DFT results

DFT-r2SCAN gives Tl9GaTi3O12 [P1] a unit cell volume of 977.0 Å³ and a number of atoms in the cell of 50.
r²SCAN+rVV10 predicts that Cl4NaY [P-1, no. 2] has a unit cell volume (Z = 2) of 292.7 Å³.
HISS predicts that Ag2Al3Sr [P6/mmm, no. 191] has a unit cell volume (Z = 1) of 121.9 Å³.
r²SCAN+rVV10 gives O20SbV7 [P1, no. 1] a unit cell volume (Z = 1) of 287.3 Å³.
MS2 predicts that clausthalite (PbSe) has a unit cell volume of 229.1 Å³, a number of atoms in the cell of 8 and a volume per atom of 28.63 Å³.
DFT-r2SCAN predicts that L12 Ni3Ti has a unit cell volume (Z = 1) of 45.56 Å³.
DFT-HSE06 predicts that FeNTi2 [R-3m, no. 166] has a unit cell volume (hexagonal axes) of 148.0 Å³ and a number of atoms in the cell of 12.
r²SCAN+SOC gives SrCa2LaNi [P4/mmm] a unit cell volume of 182.2 Å³ and a number of atoms in the cell of 5.